r²SCAN run on Sr2MgZn3In4 [P-4m2] finished: plasma frequency = 5.30 eV, rms Fermi velocity = 8.15 ×10⁵ m/s, resistivity times mean free path = 14.9 ×10⁻¹⁶ Ω m², lowest plasma frequency = 4.59 eV, highest plasma frequency = 5.62 eV, resistivity times mean free path along best axis = 13.1 ×10⁻¹⁶ Ω m²
r²SCAN run on PtAg3 [Pm-3m] finished: plasma frequency = 7.18 eV, rms Fermi velocity = 10.3 ×10⁵ m/s, resistivity times mean free path = 10.6 ×10⁻¹⁶ Ω m²
r²SCAN run on RuSn [Pm-3m] finished: plasma frequency = 3.80 eV, rms Fermi velocity = 7.78 ×10⁵ m/s, resistivity times mean free path = 31.1 ×10⁻¹⁶ Ω m²
r²SCAN run on Zr9Mo4Ir [P63/mmc] finished: plasma frequency = 2.09 eV, rms Fermi velocity = 2.00 ×10⁵ m/s, resistivity times mean free path = 24.7 ×10⁻¹⁶ Ω m², lowest plasma frequency = 2.07 eV, highest plasma frequency = 2.14 eV, resistivity times mean free path along best axis = 24.7 ×10⁻¹⁶ Ω m²
r²SCAN run on Y2Pd3AuSi4 [P-4m2] finished: plasma frequency = 5.21 eV, rms Fermi velocity = 7.09 ×10⁵ m/s, resistivity times mean free path = 13.3 ×10⁻¹⁶ Ω m², lowest plasma frequency = 4.64 eV, highest plasma frequency = 6.20 eV, resistivity times mean free path along best axis = 10.1 ×10⁻¹⁶ Ω m²
r²SCAN run on Ni6Cu3Zn [Cm] finished: plasma frequency = 5.06 eV, rms Fermi velocity = 3.60 ×10⁵ m/s, resistivity times mean free path = 9.08 ×10⁻¹⁶ Ω m², lowest plasma frequency = 4.44 eV, highest plasma frequency = 5.92 eV, resistivity times mean free path along best axis = 5.77 ×10⁻¹⁶ Ω m²
r²SCAN run on Y2MgAl3 [P63/mmc] finished: plasma frequency = 3.46 eV, rms Fermi velocity = 3.77 ×10⁵ m/s, resistivity times mean free path = 17.1 ×10⁻¹⁶ Ω m², lowest plasma frequency = 3.17 eV, highest plasma frequency = 3.59 eV, resistivity times mean free path along best axis = 16.6 ×10⁻¹⁶ Ω m²
r²SCAN run on YRh2Si4 [Pnma] finished: plasma frequency = 3.34 eV, rms Fermi velocity = 6.24 ×10⁵ m/s, resistivity times mean free path = 28.0 ×10⁻¹⁶ Ω m², lowest plasma frequency = 1.75 eV, highest plasma frequency = 5.07 eV, resistivity times mean free path along best axis = 12.5 ×10⁻¹⁶ Ω m²